Calculated properties

At the vdW-DF3-opt1 level, Co4CuSe8 (F-43m, cubic) shows a unit-cell volume (52 atoms) of 938.4 Å³.

According to r²SCAN, Mn2CoSi (I4/mmm, tetragonal) (remark: doubtful) has a unit-cell volume (16 atoms) of 182.9 Å³.

At the GGA-PBEsol level, Mg6Sc6Zr2Ti (Fmmm, orthorhombic) shows a unit-cell volume (60 atoms) of 1338 Å³.

According to HSEsol, Sr3TiGeO7 (I4mm, tetragonal) has a unit-cell volume of 291.7 Å³ and a number of formula units Z of 2.

At the EAM (force field) level, Ti2Fe7 (Fmmm) shows a unit-cell volume of 464.0 Å³ and a number of formula units Z of 4.

According to r²SCAN, Pt4Cu3AgPb8 (P-3m1, trigonal) has a unit-cell volume of 356.5 Å³, a number of atoms in the cell of 16 and a volume per atom of 22.28 Å³.

At the optB86b-vdW level, BaHgSe2 (Pmc21, orthorhombic) shows a unit-cell volume (16 atoms) of 496.0 Å³ and a volume per atom of 31.00 Å³.

According to PBE+D3(BJ), YBr3 (C2/m) has a unit-cell volume (16 atoms) of 548.2 Å³.

At the r²SCAN level, Zr3TaN4 (Pm-3m, cubic) shows a unit-cell volume (Z = 1) of 93.28 Å³.

According to r2SCAN+rVV10, C11H18INO6 (P21, monoclinic) has a unit-cell volume (Z = 2) of 694.9 Å³ and a volume per atom of 9.390 Å³.

According to PBE+U, Pb2NiAsO6 (I4/mmm, tetragonal) has a unit-cell volume (20 atoms) of 242.4 Å³ and a volume per atom of 12.12 Å³.

At the r2SCAN+rVV10 level, Ac3Bi2Te (Immm, orthorhombic) shows a unit-cell volume of 472.3 Å³ and a number of atoms in the cell of 12.